Simulation summary

Calculations on ordered Ga<sub>0.5</sub>Al<sub>0.5</sub>Sb<sub>0.5</sub>As<sub>0.5</sub> in R3m, No. 160 with r2SCAN+rVV10 yield a vibrational Helmholtz energy A<sub>vib</sub> at 50 K of 35 meV/atom, a vibrational Helmholtz energy A<sub>vib</sub> at 100 K of 30 meV/atom, a vibrational Helmholtz energy A<sub>vib</sub> at 200 K of 11 meV/atom, a vibrational Helmholtz energy A<sub>vib</sub> at 298 K of -19 meV/atom, a vibrational Helmholtz energy A<sub>vib</sub> at 600 K of -151 meV/atom and a vibrational Helmholtz energy A<sub>vib</sub> at 1000 K of -386 meV/atom.
With r2SCAN+rVV10, we obtain for C27H28AsI2PPd in P1 an electric field gradient V<sub>zz</sub> at As of -9.81 ×10²¹ V/m², a quadrupole asymmetry parameter for arsenic of 0.60, an absolute value of the nuclear quadrupole coupling constant of arsenic of 73.8 MHz, a frequency of the uppermost As NQR line of 39.1 MHz, an electric field gradient V<sub>zz</sub> at P of -5.28 ×10²¹ V/m² and a quadrupole asymmetry parameter for phosphorus of 0.10.
With r2SCAN+rVV10, we obtain for silver neptunium iodide (Ag<sub>2</sub>NpI<sub>6</sub>) in R3, No. 146 a ΔE to next VB (same spin) of 0.01 eV.
Calculations on AlN<sub>7</sub>O<sub>2</sub>RaSi<sub>5</sub> in P1, No. 1 with r2SCAN yield an energy above the ground-state hull of 0.0 meV/atom, an E<sub>coh</sub> per atom of 6.00 eV per atom, a calculated density of 4.42 g/cm^3 and a formation energy E<sub>f</sub> calculated with spin–orbit coupling (SOC) of -1.772 eV per atom.
With r2SCAN, we obtain for Cr<sub>5</sub>CoRh<sub>6</sub> intermetallic in Immm, No. 71 a formation energy per atom of -0.12 eV per atom.
With HSE06, we obtain for Ga on In's site in amorphous In2O3 (remark: this method failed its lab check; a learned potential made the glass; the carrier often lies away from the defect) a σ of ε(+1/0) − E<sub>VBM</sub> over sites of 0.26 eV.
Calculations on cesium thallium silver bromide (CsTlAgBr<sub>6</sub>) in C2, No. 5 with r2SCAN+rVV10 yield a magnitude of the Ag spin magnetic moment with spin-orbit coupling of 0.31 Bohr magnetons.
With B3LYP, we obtain for calcium manganese oxide (CaMn<sub>2</sub>O<sub>4</sub>) in Pbcm, No. 57 a spin moment of manganese of 3.24 Bohr magnetons. As measured, CaMn2O4 (Pbcm) has an ordered moment of 3.6 μB (orthorhombic, for Mn, 4.2 K).
Calculations on TaPd<sub>5</sub>Pt<sub>6</sub> intermetallic in Immm, No. 71 with r2SCAN (remark: metallic, and in good metals electrons carry most of the heat) yield a bulk/shear modulus ratio of 3.13, a speed of longitudinal sound waves of 4.41 km s⁻¹, a shear sound velocity of 2.09 km s⁻¹, a Debye velocity of 2.35 km s⁻¹, a θ<sub>D</sub> of 282 K and a κ<sub>min</sub> of 0.78 W/(m·K).
Calculations on a-Ge<sub>0.41</sub>Te<sub>0.22</sub>As<sub>0.21</sub>Se<sub>0.16</sub> with r2SCAN+rVV10 (remark: a learned potential made the glass; this method failed its lab check; its conductivities tend to be low) yield an Allen–Feldman thermal conductivity κ<sub>AF</sub> at T = 600 K of 0.177 W/(m·K).
Calculations on two-layer LuHCl with r2SCAN+rVV10 yield a work of separation of 0.239 J/m2, an interlayer shear stiffness of 12.5 GPa/nm and a vertical separation Δz from the lower layer's top atom to the upper layer's bottom atom of 3.00 angstrom.
With r2SCAN, we obtain for CuRh2O6 in Pmn21 a calculated band gap of 0.13 eV.